orthorhombic Zn2SrO3 (space group Immm, orthorhombic); PBEsol; bulk modulus K 132 GPa
orthorhombic CuPt14Ge (space group Cmmm, orthorhombic); r2SCAN; real permittivity ε′ at 633 nm -19; imaginary relative permittivity (2nk) at 633 nm 19
trigonal AlSc2F9 (space group P-3m1, trigonal); r2SCAN; shear modulus μ 51.5 GPa; elastic modulus (E) 133 GPa; ν 0.30; theoretical density 2.72 g/cc; inverse volume compressibility 109 GPa; universal anisotropy index A^U 3.7
K2HgBr4 (space group Pbam); r2SCAN+rVV10; electron band mass 0.51 mₑ
monoclinic RuCu3Tl2F12 (space group C2/m, monoclinic); r2SCAN+U; average Tl Bader charge 0.92 e; average Cu Bader charge 1.46 e; average Ru Bader charge 2.19 e; average F Bader charge -0.70 e
1L TiS3/NbC(100); r2SCAN+rVV10 (remark: the sheet didn't stay whole); Wad (unrelaxed) 0.861 J m⁻²; interfacial spacing 2.95 Å; contact work function 3.71 eV; vacuum-level shift ΔE_vac upon sheet adsorption 1.16 eV
tetragonal NiCrHf2 (space group P4/mmm, tetragonal), fixed Hf2CrPt cell; vdW-DF-C09; density of states N(E) averaged over approximately EF ± 0.2 eV 1.149 states/eV per atom; average Fermi velocity 2.820 10⁵ m/s; spin polarization near the Fermi level -33.99 %; highest spin moment of any atom 1.220 μB
tetragonal PtNb2 (space group I4/mcm, tetragonal), +0.8% equibiaxial strain in (001); HSE06; V/N 17.7 Å³/atom
Zr2Se3Te (space group Cc); HISS+SOC; computed minimum vertical band gap 0.577 eV
rhombohedral Mo2Eu2O7 (space group R-3m, rhombohedral); r2SCAN+U; plasma frequency 0.31 eV; root mean square (RMS) electron velocity on the Fermi surface 0.24 ×10⁵ m/s; resistivity–mean free path product (ρλ) 134 ×10⁻¹⁶ Ω m²; lowest free-carrier plasma energy 0.30 eV; max. plasma freq. 0.32 eV; resistivity–mean free path product along the best axis 129 ×10⁻¹⁶ Ω m²
D019 SnNi3; r2SCAN; CIELAB lightness L* 81; color coordinate a* -3; colour coordinate b* 11; CIELAB chroma C* 12
rhombohedral ZnCd5MgTe7 (space group R3m, rhombohedral); PET-OMAD-S (machine-learned potential); V/N 33.2 Å³/atom